DFT results

compound, space group, functional, result
Li2PO2N, Cmc21, r2SCAN, field gradient Vzz (Li) -0.051 ×10²¹ V/m²; field gradient's asymmetry (Li) 1; quadrupole coupling size (Li) 0.049 MHz; highest NQR line (Li) 0.028 MHz; field gradient Vzz (P) -0.65 ×10²¹ V/m²; field gradient's asymmetry (P) 0.39
Fe3C-type Pd3Si, -, r2SCAN, field gradient Vzz (Si) 0.89 ×10²¹ V/m²; field gradient's asymmetry (Si) 0.64
sulvanite Cu3NbSe4, No. 215, r2SCAN, field gradient Vzz (Cu) -1.47 ×10²¹ V/m²; field gradient's asymmetry (Cu) 0.00; quadrupole coupling size (Cu) 7.83 MHz; highest NQR line (Cu) 3.91 MHz; field gradient Vzz (Nb) 0.00 ×10²¹ V/m²; field gradient Vzz (Se) -7.36 ×10²¹ V/m²
Ca4AlSn3, Pmm2, r2SCAN, field gradient Vzz (Al) 0.86 ×10²¹ V/m²; field gradient's asymmetry (Al) 0.95; quadrupole coupling size (Al) 3.05 MHz; highest NQR line (Al) 0.812 MHz
Ca4SnTl3, No. 123, r2SCAN, field gradient Vzz (Sn) -4.74 ×10²¹ V/m²; field gradient's asymmetry (Sn) 0.00
Rb2SbTl, No. 11, r2SCAN+rVV10, field gradient Vzz (Tl) 67.1 ×10²¹ V/m²; field gradient's asymmetry (Tl) 0.24; field gradient Vzz (Sb) 8.48 ×10²¹ V/m²; field gradient's asymmetry (Sb) 0.32; quadrupole coupling size (Sb) 111 MHz; highest NQR line (Sb) 32.7 MHz
C12H13ClN2O4, No. 2, r2SCAN+rVV10, field gradient Vzz (Cl) 2.05 ×10²¹ V/m²; field gradient's asymmetry (Cl) 0.63; quadrupole coupling size (Cl) 4.06 MHz; highest NQR line (Cl) 2.16 MHz
La2PPd6, No. 166, r2SCAN, field gradient Vzz (La) -1.97 ×10²¹ V/m²; field gradient's asymmetry (La) 0.00; quadrupole coupling size (La) 9.84 MHz; highest NQR line (La) 2.11 MHz; field gradient Vzz (P) 0.55 ×10²¹ V/m²; field gradient's asymmetry (P) 0.00
AgKS2SeZr, No. 11, r2SCAN, field gradient Vzz (Zr) 3.96 ×10²¹ V/m²; field gradient's asymmetry (Zr) 0.97; quadrupole coupling size (Zr) 16.9 MHz; highest NQR line (Zr) 4.48 MHz; field gradient Vzz (Se) 16.2 ×10²¹ V/m²; field gradient's asymmetry (Se) 0.22
Al9CaSr2, No. 166, r2SCAN, field gradient Vzz (Sr) -0.32 ×10²¹ V/m²; field gradient's asymmetry (Sr) 0.00; quadrupole coupling size (Sr) 2.33 MHz; highest NQR line (Sr) 0.388 MHz; field gradient Vzz (Ca) 0.87 ×10²¹ V/m²; field gradient's asymmetry (Ca) 0.00
HfPtZn2, No. 63, r2SCAN, field gradient Vzz (Hf) 18.2 ×10²¹ V/m²; quadrupole coupling size (Hf) 1481 MHz; highest NQR line (Hf) 309 MHz; field gradient Vzz (Zn) 3.09 ×10²¹ V/m²; field gradient's asymmetry (Zn) 0.73
Ga3Mg9Sr, No. 12, r2SCAN, field gradient Vzz (Sr) -2.59 ×10²¹ V/m²; field gradient's asymmetry (Sr) 0.15; quadrupole coupling size (Sr) 19.1 MHz; highest NQR line (Sr) 3.18 MHz
Tl2CaO4, Cmcm, r2SCAN, field gradient Vzz (Tl) -26.3 ×10²¹ V/m²; field gradient's asymmetry (Tl) 0.05; field gradient Vzz (Ca) 3.12 ×10²¹ V/m²; field gradient's asymmetry (Ca) 0.82; quadrupole coupling size (Ca) 3.08 MHz; highest NQR line (Ca) 0.612 MHz
COZr6, No. 155, r2SCAN, field gradient Vzz (C) -0.18 ×10²¹ V/m²; field gradient's asymmetry (C) 0.00; field gradient Vzz (O) -0.20 ×10²¹ V/m²; field gradient's asymmetry (O) 0.00; quadrupole coupling size (O) 0.125 MHz; highest NQR line (O) 0.037 MHz
BaF8Li2Np, No. 5, r2SCAN+U, field gradient Vzz (Ba) -9.05 ×10²¹ V/m²; field gradient's asymmetry (Ba) 0.20; quadrupole coupling size (Ba) 51.7 MHz; highest NQR line (Ba) 26.0 MHz
CuLu2O4, No. 139, r2SCAN+U, field gradient Vzz (Lu) 9.52 ×10²¹ V/m²; field gradient's asymmetry (Lu) 0.00; quadrupole coupling size (Lu) 803 MHz; highest NQR line (Lu) 172 MHz; field gradient Vzz (Cu) -3.42 ×10²¹ V/m²; field gradient's asymmetry (Cu) 0.00